crystal & symmetry & theory & elastic Debye temperature θ_D [K] \\
\hline
In5GaP4Sb2 & Pmm2 & PET-MAD-S 1.6 (machine-learned potential) & 258.3 \\